SnTi3C2Se2 (P3m1) by N12 => D(E) averaged from about 0.2 eV below to about 0.2 eV above E$_F$ 0.420 states/eV per atom